Formula; Space group; Functional; G [GPa]; Elastic modulus [GPa]
Tl2HgSiTe4; I-42m; r2SCAN+rVV10; 13; 33
LiMgNi4Ge2; P4/mmm; DFT-r2SCAN; 50; 135